DFT results

cesium hexachloroplutonate(IV) in P-3m1 by r2SCAN+rVV10 -> total magnetic moment 4.00 μB/formula unit
intermetallic PrCd2 in P6/mmm by LDA (VWN) (remark: other calculations of this phase find no net moment) -> total magnetic moment 2.62 μB/formula unit
Ba3GeO in Cmcm by DFT (PBEsol) -> total magnetic moment 0.00 μB/formula unit
zinc beryllium telluride (ZnBe4Te5) in I-4 by DFT (r2SCAN) -> total magnetic moment 0.00 μB/formula unit
Fe2ScSbS5 in P21 by r2SCAN+rVV10 -> total magnetic moment 0.00 μB/formula unit
Pt7B3 in P63mc by DFT (r2SCAN) -> total magnetic moment 0.00 μB/formula unit
BaPt5Ge3 in Cmcm by DFT (r2SCAN) -> total magnetic moment 0.00 μB/formula unit
ScTi2O5 in Cc by r2SCAN+U -> total magnetic moment 1.00 μB/formula unit
MnRhP in P-62m by hybrid DFT (HSE06) (remark: other calculations of this phase find no net moment) -> total magnetic moment 4.04 μB/formula unit
strontium titanium iron oxide (Sr3TiFe2O9) in P4/mmm by hybrid DFT (HSE06) -> total magnetic moment 8.00 μB/formula unit
stannous sulfide in P21/m by r2SCAN+rVV10 -> total magnetic moment 0.00 μB/formula unit
sodium copper oxide (NaCuO) in Cmme by DFT (r2SCAN) -> total magnetic moment 0.00 μB/formula unit
intermetallic LaPd2Al10 in Fmmm by DFT (r2SCAN) -> total magnetic moment 0.00 μB/formula unit
BaVO2H in P4/mmm by AM05 -> total magnetic moment 0.00 μB/formula unit
GaSi2As in P3m1 by DFT (r2SCAN) -> total magnetic moment 0.00 μB/formula unit
intermetallic LuAg2Al in Fm-3m by DFT (r2SCAN) -> total magnetic moment 0.00 μB/formula unit
intermetallic Ce2Ga3Sn3 in Pmmm by DFT (r2SCAN) -> total magnetic moment 0.00 μB/formula unit
CrNiP in P-62m by hybrid DFT (HSE06) -> total magnetic moment 3.08 μB/formula unit
tungsten molybdenum silicide (W3MoSi8) in C222 by DFT (r2SCAN) -> total magnetic moment 0.00 μB/formula unit
tungsten aluminum germanide (W6AlGe) in Pm-3 by DFT (PBE) -> total magnetic moment 0.00 μB/formula unit
lithium cadmium telluride (Li2Cd3Te4) in P-43m by r2SCAN+rVV10 -> total magnetic moment 0.00 μB/formula unit
Ga7As3O18 in P-1 by r2SCAN+rVV10 -> total magnetic moment 0.00 μB/formula unit
Pt2FePd5 in I4/mmm by DFT (r2SCAN) (remark: another spin order may be lower) -> total magnetic moment 6.08 μB/formula unit
ThMgCu4 in F-43m by DFT (r2SCAN) -> total magnetic moment 0.00 μB/formula unit
YCuO2 in P4/nmm by DFT (r2SCAN) -> total magnetic moment 0.00 μB/formula unit
lutetium cobalt boride (LuCo3B2) in P6/mmm by hybrid DFT (HSE06) -> total magnetic moment 1.05 μB/formula unit
Sc3Mn4Fe14In4Sn14 in Amm2 by DFT (r2SCAN) -> total magnetic moment 0.00 μB/formula unit
Ti3Co5Al4 in Pmm2 by DFT (r2SCAN) (remark: another spin order may be lower) -> total magnetic moment 2.29 μB/formula unit
HfGeTe in P4/nmm by DFT (PBEsol) -> total magnetic moment 0.00 μB/formula unit
TiTcH in P4/mmm by DFT (r2SCAN) -> total magnetic moment 0.00 μB/formula unit
intermetallic SrCuBi in P63/mmc by r2SCAN+rVV10 -> total magnetic moment 0.00 μB/formula unit
barium ruthenium oxide (Ba3RuO5) in Pnma by DFT (r2SCAN) -> total magnetic moment 0.00 μB/formula unit